BaAg3 (Pmmn) was studied in r2SCAN, where its Re εr at 633 nm wavelength equals -9.7 and its imaginary part of the dielectric function at 633 nm equals 10.
Within r2SCAN, CdSnO3 (Pnma) is found to have a B/G of 2.25, a longitudinal sound velocity of 6.22 km s⁻¹, a shear-wave speed cs of 3.29 km s⁻¹, an average elastic wave velocity vm of 3.67 km s⁻¹, a ΘD of 476 K and a minimum phonon thermal conductivity of 1.3 W/m-K. Experimentally, it has a longitudinal speed of sound of 6.33 km/s (perovskite structure, polycrystal) and a transverse speed of sound of 3.38 km/s (perovskite structure, polycrystal).
Cr1 Os2 Rh2 (#166) was studied in r2SCAN, where its shear modulus μ equals 160 GPa and its modulus of elasticity equals 402 GPa.
Au1 Fe1 Y4 (#15) was studied in r2SCAN, where its Y-4d N(EF) per eV per Y atom equals 0.72, its Fe-3d N(EF) per eV per Fe atom equals 0.65 and its Au-5d N(EF) per eV per Au atom equals 0.061.
Within r2SCAN+rVV10, Al1 P1 Se4 (#112) (at a temperature of 300 K) is found to have a median vg (heat carriers, lowest-κ direction) of 1.3 km s⁻¹ and a median τ of heat-carrying phonons along the direction of lowest κ of 15 ps.
Within r2SCAN+rVV10, the CuZn(110)/orthorhombic perovskite-structured LaInO3(100) interface is found to have an interfacial distance of 2.14 Å.
Ge2 S7 Se3 Sn3 (#156) was studied in r2SCAN+D3(BJ), where its enthalpy of formation equals -0.42 eV atom⁻¹.
Within LAK, CuN3 (I41/a) (on the r2SCAN structure) is found to have a computed electronic band gap of 1.47 eV. When it is measured, the band gap is 4.17 eV.